DFT results

[HSE06 hybrid DFT] BiSrKF6 (P3): net moment = 0.00 μB per formula unit
[r²SCANh] Sn2NaK3O6 (C2/m): net magnetic moment per formula unit = 0.00 μB